DFT results

Q: What does r²SCAN+rVV10 give for InCrS3 (Cmc21)?
A: The unit cell volume is 411.3 Å³, the number of formula units Z is 4 and the volume per atom is 20.57 Å³.

Q: What does r2SCAN meta-GGA give for Ta2NbIr3 (Imma, orthorhombic)?
A: The unit cell volume is 382.3 Å³ and the number of atoms in the cell is 24.

Q: What does DFT (PBEsol) give for Zr5Pb3O (P6_3/mcm, hexagonal)?
A: The unit cell volume (18 atoms) is 359.5 Å³.

Task: estimate the LAK result for ScPdAgZn (F-43m).
Answer: unit cell volume 283.1 Å³ and number of atoms in the cell 16

Task: estimate the AM05 result for Sn3CdS4 (P-43m, cubic).
Answer: unit cell volume 256.1 Å³ and number of atoms in the cell 8

Q: What does DFT (PBEsol) give for W3Mo2 (C2/m, monoclinic)?
A: The unit cell volume is 155.2 Å³ and the number of formula units Z is 2.

Q: What does r2SCAN meta-GGA give for HfGeO4 (hafnium germanate) (Cmmm, orthorhombic)?
A: The unit cell volume is 131.4 Å³ and the number of formula units Z is 2.

Task: estimate the r2SCAN meta-GGA result for Cs2NaYI6 (P2_1/c, monoclinic).
Answer: unit cell volume (Z = 2) 915.2 Å³